Computed values

At the r²SCAN with HSE06 band edges level, a vacancy on the Hf sublattice (VHf) in Hf2Pd2AlSb (space group I-42d, #122) (defect formation energy minimized over growth conditions) (remark: further charges may be stable) shows a formation energy with Fermi level in mid gap of 3.69 eV.
According to r²SCAN with HSE06 band edges, substitutional Al on the Mg site (AlMg) in trirutile magnesium bismuthate (at the chemical potentials of the host's decomposition phases) (remark: further charges may be stable) has a formation energy with Fermi level in mid gap of -0.57 eV.
At the r²SCAN with HSE06 band edges level, substitutional F on the S site (FS) in CuGePS (space group R3m, #160) (defect formation energy minimized over growth conditions) shows a formation energy with Fermi level in mid gap of 1.01 eV.
At the r²SCAN+rVV10 with HSE06 band edges level, a vacancy on the H sublattice (VH) in C2H6O2 (space group P212121, #19) (4a position, fractional coordinates 0.12, 0.12, 0.32, equilibrated with the crystal's decomposition phases) shows a formation energy with Fermi level in mid gap of 1.57 eV.
At the r²SCAN+rVV10 with HSE06 band edges level, H at an interstitial site (H_i) in Sc3GaTe6 (space group Cmc21, #36) (defect formation energy minimized over growth conditions) shows a formation energy with Fermi level in mid gap of 1.14 eV.
At the r²SCAN with HSE06 band edges level, a vacancy on the O sublattice (VO) in praseodymium indate perovskite (8d (0.2, 0.56, 0.69), at the defect's most favourable chemical potentials) (remark: further charges may be stable) shows a formation energy with Fermi level in mid gap of 0.75 eV.
At the r²SCAN with HSE06 band edges level, substitutional In on the Cd site (InCd) in wurtz-stannite AgCd2GaS4 (defect formation energy minimized over growth conditions) (remark: further charges may be stable) shows a formation energy with Fermi level in mid gap of -0.06 eV.
At the r²SCAN+rVV10 with HSE06 band edges level, a vacancy on the Hf sublattice (VHf) in HfSnS3 (space group Pnma, #62) (defect formation energy minimized over growth conditions) (remark: further charges may be stable) shows a formation energy with Fermi level in mid gap of 2.43 eV.
According to r²SCAN with HSE06 band edges, H at an interstitial site (H_i) in BaNbSbO6 (space group P-31c, #163) (defect formation energy minimized over growth conditions) (remark: further charges may be stable) has a formation energy with Fermi level in mid gap of -0.43 eV.
At the r²SCAN with HSE06 band edges level, a vacancy on the In sublattice (VIn) in In3AlN4 (space group Cm, #8) (2a position, fractional coordinates 0.24, 0, 0.91, equilibrated with the crystal's decomposition phases) (remark: further charges may be stable) shows a formation energy with Fermi level in mid gap of 4.62 eV.
At the r²SCAN with HSE06 band edges level, a vacancy on the O sublattice (VO) in Sr2MgGe2O7 melilite (Wyckoff 2c, x = 0, y = 0.5, z = 0.82, in the chemical potential limit that most favors the defect) (remark: further charges may be stable) shows a formation energy with Fermi level in mid gap of 0.61 eV.
At the r²SCAN with HSE06 band edges level, antisite Mg on the In sublattice (MgIn) in Mg2InSbN4 (space group Pmn21, #31) (at the chemical potentials of the host's decomposition phases) shows a formation energy with Fermi level in mid gap of 0.96 eV.
According to r²SCAN with HSE06 band edges, substitutional F on the O site (FO) in delafossite silver aluminate (space group R-3m, #166) (at the chemical potentials of the host's decomposition phases) (remark: further charges may be stable) has a formation energy with Fermi level in mid gap of 1.32 eV.
According to r²SCAN+rVV10 with HSE06 band edges, H at an interstitial site (H_i) in Ag2CdSnSeS3 (space group Cm, #8) (defect formation energy minimized over growth conditions) has a formation energy with Fermi level in mid gap of 1.04 eV.
According to r²SCAN+rVV10 with HSE06 band edges, antisite Zn on the Mg sublattice (ZnMg) in MgZnSe2 (space group Pmc21, #26) (defect formation energy minimized over growth conditions) has a formation energy with Fermi level in mid gap of 0.00 eV.
According to r²SCAN with HSE06 band edges, interstitial O in BaZnP2O7 (space group P-1) (in the growth that favours it most) (remark: further charges may be stable) has a formation energy with Fermi level in mid gap of 2.61 eV.
At the r²SCAN with HSE06 band edges level, substitutional Ho on the Sb site (HoSb) in WSb2O6 (space group P-1, #2) (2i site at (0.42, 0.37, 0.33), under the growth conditions most favorable for the defect) (remark: further charges may be stable) shows a formation energy with Fermi level in mid gap of 1.14 eV.
At the r²SCAN+rVV10 with HSE06 band edges level, substitutional N on the O site (NO) in Bi2WO4(TeO3)2 (space group C2/c, #15) (8f (0.22, -0.0, 0.45), growth conditions giving the lowest defect formation energy) shows a formation energy with Fermi level in mid gap of 3.09 eV.
At the r²SCAN with HSE06 band edges level, Li at an interstitial site (Li_i) in W2O3(PO4)2 (space group Pnma, #62) (defect formation energy minimized over growth conditions) (remark: further charges may be stable) shows a formation energy with Fermi level in mid gap of -1.05 eV.
At the r²SCAN+rVV10 with HSE06 band edges level, interstitial Bi in BiInS3 (space group P21/m) (in the growth that favours it most) (remark: further charges may be stable) shows a formation energy with Fermi level in mid gap of -0.01 eV.
According to r²SCAN+rVV10 with HSE06 band edges, Sb on Sn's site in Ag2ZnSnTe4 (space group I-4) (in the growth that favours it most) has a formation energy with Fermi level in mid gap of 0.77 eV.
At the r²SCAN+rVV10 with HSE06 band edges level, substitutional F on the O site (FO) in C9H7NO4Zn (space group C2/c, #15) (Wyckoff position 8f (0.06, 0.1, 0.57), chemical potentials set by the host's decomposition products) shows a formation energy with Fermi level in mid gap of 1.65 eV.
At the r²SCAN with HSE06 band edges level, As vacancy in FeAs4 (space group C2221) (site 8c at 0.22 0.48 0.7, in the growth that favours it most) shows a formation energy with Fermi level in mid gap of 1.73 eV.
According to r²SCAN+rVV10 with HSE06 band edges, Zn on Cd's site in Cd3ZnSe4 (space group P-43m) (in the growth that favours it most) has a formation energy with Fermi level in mid gap of 0.04 eV.
At the r²SCAN with HSE06 band edges level, substitutional Cl on the S site (ClS) in NaS2 (sodium tetrasulfide) (space group I-42d, #122) (Wyckoff site 16e at 0.03, 0.25, 0.3, growth conditions giving the lowest defect formation energy) (remark: further charges may be stable) shows a formation energy with Fermi level in mid gap of 0.66 eV.
According to r²SCAN+rVV10 with HSE06 band edges, substitutional P on the S site (PS) in stibnite antimony sulfide (space group Pnma, #62) (Wyckoff 4c, x = 0.38, y = 0.25, z = 0.56, in the chemical potential limit that most favors the defect) has a formation energy with Fermi level in mid gap of 0.71 eV.
At the r²SCAN with HSE06 band edges level, substitutional Cl on the S site (ClS) in Ag4P2S7 (space group C2/c, #15) (8f (0.0, 0.37, 0.6), growth conditions giving the lowest defect formation energy) shows a formation energy with Fermi level in mid gap of 1.31 eV.
According to r²SCAN with HSE06 band edges, substitutional Cl on the O site (ClO) in HfZr3O8 (space group I-42m, #121) (8i site at (0.25, 0.25, 0.85), under the growth conditions most favorable for the defect) has a formation energy with Fermi level in mid gap of 1.29 eV.
According to r²SCAN+rVV10 with HSE06 band edges, substitutional Mg on the La site (MgLa) in La3Au3Bi4 (space group I-43d, #220) (defect formation energy minimized over growth conditions) has a formation energy with Fermi level in mid gap of 1.05 eV.
At the r²SCAN+rVV10 with HSE06 band edges level, a vacancy on the Te sublattice (VTe) in Cs2Te3 (space group Cmc21, #36) (Wyckoff position 8b at (0.25, 0.33, 0.85), most favourable chemical potential limit for the defect) shows a formation energy with Fermi level in mid gap of 0.62 eV.
At the r²SCAN with HSE06 band edges level, substitutional Co on the Ta site (CoTa) in orthorhombic tantalum(V) nitride (4c site (0, 0.2, 0.25), in equilibrium with the host's decomposition products) (remark: further charges may be stable) shows a formation energy with Fermi level in mid gap of 4.56 eV.
According to r²SCAN with HSE06 band edges, substitutional N on the Si site (NSi) in MgSi2B12 (space group Pnma, #62) (Wyckoff 4c, x = 0.08, y = 0.25, z = 0.87, in the chemical potential limit that most favors the defect) has a formation energy with Fermi level in mid gap of 4.23 eV.